* C₄H₁₂BKO₁₂Sr (P1, #1): r2SCAN+rVV10 K 3p electron count per atom (filled states) 6.0, potassium 3p band centre (filled states only, valence band top at zero) -11.29 eV, H 1s electron count per atom (filled states) 0.4, hydrogen 1s band centre (filled states only, valence band top at zero) -6.50 eV, B 2p electron count per atom (filled states) 1.1, boron 2p band centre (filled states only, valence band top at zero) -5.74 eV
* AgIn₅ intermetallic (Cmmm, #65): r²SCAN ε_2 at 3 eV excluding the intraband (Drude) term 4.6, ε_2 at 5 eV excluding the intraband (Drude) term 1.4
* CeHSiZn (P3m1, #156): r²SCAN cell volume per atom 16.5 Å^3/atom
* thallium tantalum sulfide Tl₃TaS₄ (I4̄3m, #217), holes: HSE06 + spin-orbit coupling Seebeck coefficient (1e+18 cm⁻³ doping, 300 K) 680 μV/K, Seebeck coefficient (1e+19 cm⁻³ doping, 300 K) 482 μV/K, Seebeck coefficient (1e+20 cm⁻³ doping, 300 K) 286 μV/K, Seebeck coefficient (1e+21 cm⁻³ doping, 300 K) 109 μV/K